Sc6Sb5Te in C2/m was studied in DFT-r2SCAN, where its density equals 5.48 g/cm³, its energy above competing phases equals -3 meV/atom, its cohesive energy equals 4.44 eV/atom and its states at Fermi level equals 0.23 per eV per atom.
Within r2SCAN+U, NiTiTaO6 in P42nm is found to have a density of 6.67 g/cm³.
Within DFT-r2SCAN, Li5Mn6O16 in R32 is found to have a density of 3.89 g/cm³, an energy above competing phases of 113 meV/atom, a cohesive energy of 4.63 eV/atom and a states at Fermi level of 0.33 per eV per atom.
Within DFT-r2SCAN, Cu3Zn in I4/mmm is found to have a density of 8.92 g/cm³, an energy above competing phases of -3 meV/atom, a cohesive energy of 3.36 eV/atom and a states at Fermi level of 0.27 per eV per atom.
amorphous Zr77Ge5Te18 oxide was studied in r2SCAN+rVV10 (remark: a learned potential made the glass), where its density equals 5.34 g/cm³.
Within DFT-HSE06, LaGaWO6 in P312 is found to have a density of 6.804 g/cm³, a mean distance to the nearest neighbour of 1.984 Å, a lattice constant a of 5.158 Å, a lattice constant c of 5.173 Å and a mean distance from the Ga site to its 6 nearest neighbours of 1.981 Å.
Mn5Ti(PO4)6 in P21 was studied in r2SCAN+U, where its density equals 3.51 g/cm³ and its energy above competing phases equals 25 meV/atom.
Within DFT-r2SCAN, Nb5As6 in P-6m2 is found to have a density of 7.56 g/cm³, a cohesive energy of 5.15 eV/atom and a states at Fermi level of 0.392 per eV per atom.